Simulation summary

crystal  space group  system  functional  remark  result
fcc Au(111)/TiO2(101) [I41/amd]  -  -  r²SCAN+rVV10  -  minimum interfacial distance 2.44 angstrom; interface dipole 0.10 eV
barium calcium tin sulfide (Ba2CaSnS4)  P2/m  p-type carriers  HSE06 + spin-orbit coupling  -  maximum S²σ/τ at 300 K for abs(S) ≥ 100 μV/K 20 ×10¹⁰ W/(m K² s)
titanium nitride (Ti4N3)  Cmmm  (110) surface, top layer a half layer of N, then 2 Ti  r2SCAN  -  surface relaxation Δz of the outer N atoms (relative to the slab center, outward positive) -0.16 angstrom
bismuth zirconium oxide (BiZrO4)  Cmmm  -  r2SCAN  -  Bi 6s projected DOS at the Fermi level (states/eV per Bi atom) 0.39; Bi 6p projected DOS at the Fermi level (states/eV per Bi atom) 0.008; Zr 4d projected DOS at the Fermi level (states/eV per Zr atom) 0.083; O 2p projected DOS at the Fermi level (states/eV per O atom) 0.22
(001)-oriented Y3GeTe2 surface  I4/mmm  -  r2SCAN  -  surface energy 0.28 J/m^2
ruthenium germanide (RuGe)  Pnma  -  r2SCAN  -  ħω_p (intraband, unscreened) 3.33 eV; lowest bare plasma energy over all polarisations 3.10 eV; lowest-energy plasmon 21.23 eV; αs (opaque sample) 50 %; visible light transmittance of a 10 nm film 23 %; width of the energy range where the principal components of Re ε differ in sign 0.00 eV
Ti-Re compound Ti2Re  P-3m1  (21-30) surface  r2SCAN  -  E_vac − EF 4.04 eV
Ag-Pt-Cu compound AgPtCu  P4/nmm  constrained to the CoPtCu lattice  r2SCAN  -  lowest optical-branch frequency at the BZ center (negative for an imaginary mode) 82.75 cm-1
MgZnO2  I-42d  (102) surface, ending in MgZnO2 over MgZnO2  r2SCAN  -  occupied surface-state energy referenced to the valence band top 0.25 eV; isotropic surface stress f (tensile positive) -0.8 N/m
CuAlCl4  P-42c  Cu vacancy  r²SCAN with HSE06 band edges  further charges may be stable  photoluminescence linewidth at 300 K for recombination of a conduction-band electron with the defect in charge state 0 0.41 eV
C14H10O5  C2/c  -  r²SCAN+rVV10 shifted to the HSE06 gap  -  static index of refraction (electronic only) 1.79; clamped-ion dielectric permittivity ε(∞) 3.22; n at 589 nm 1.85; static electronic birefringence 0.347; optical anisotropy Δn (589 nm) 0.396; Abbe number 17
HfZrO4  Pc  F on O's site next to La on Hf's site, an ordered alloy  HSE06  the host may rearrange around F_O–La_Hf(+2); the host may rearrange around La_Hf(+2)  binding energy (energy released on pairing) for Fermi level at the host's own trapped hole's level 0.04 eV
Pa2Pt2Y2Ce7O24  Immm  -  r2SCAN  -  bulk modulus 196 GPa
W-Ir-Zn compound WIrZn  P4/nmm  -  r2SCAN  -  worst-axis resistivity scaling figure of merit ρ0 × λ 27.3 ×10⁻¹⁶ Ω m²
rubidium lead protactinium sulfide (RbPbPaS4)  Imma  -  r²SCAN+rVV10  -  electron effective mass along a 2.3 m0; electron effective mass me* along the b direction 15 m0; electron effective mass along c 26 m0
Re6Se7I4  R3c  Re vacancy (VRe), 18b lattice site, (x, y, z) = (0.16, 0.02, 0.57), host decomposition phases as chemical reservoirs  r²SCAN+rVV10 with HSE06 band edges  further charges may be stable  E_form (EF at midgap) 3.27 eV